DFT results

crystal; space group; theory; result
Al4CO4; Cmc21; the study of doping limits (r²SCAN+rVV10, against HSE06's band edges); "upper limit of the Fermi level under n-type doping, measured down from the CBM -0.37 eV; p-type pinning energy relative to the VBM 1.36 eV"
Be2SnGeP4; I-4; the study of doping limits (r²SCAN, against HSE06's band edges); "upper limit of the Fermi level under n-type doping, measured down from the CBM 0.09 eV; p-type pinning energy relative to the VBM -0.11 eV"
CuAlSnSe4; I-4; the study of doping limits (r²SCAN, against HSE06's band edges); "upper limit of the Fermi level under n-type doping, measured down from the CBM 0.52 eV; p-type pinning energy relative to the VBM 0.36 eV"
HfSi5N8; Cmc21; the study of doping limits (r²SCAN, against HSE06's band edges); upper limit of the Fermi level under n-type doping, measured down from the CBM -0.34 eV
Rb2Zn3S4; Ibam; the study of doping limits (r²SCAN, against HSE06's band edges); "upper limit of the Fermi level under n-type doping, measured down from the CBM 0.75 eV; p-type pinning energy relative to the VBM 0.55 eV; larger of the doping-limit offsets EC − E_lim(n) and E_lim(p) − EV 0.75 eV"
Cu2CdSiTeSe3; Cm; the study of doping limits (r²SCAN, against HSE06's band edges); "upper limit of the Fermi level under n-type doping, measured down from the CBM 0.616 eV; p-type pinning energy relative to the VBM 0.03 eV"
cubic pyrochlore calcium pyrotantalate; -; the study of doping limits (r²SCAN, against HSE06's band edges); "upper limit of the Fermi level under n-type doping, measured down from the CBM 0.30 eV; p-type pinning energy relative to the VBM 0.74 eV"
Mg2HgZnS4; I-42m; the study of doping limits (r²SCAN, against HSE06's band edges); "upper limit of the Fermi level under n-type doping, measured down from the CBM 0.07 eV; p-type pinning energy relative to the VBM 0.39 eV; larger of the doping-limit offsets EC − E_lim(n) and E_lim(p) − EV 0.39 eV"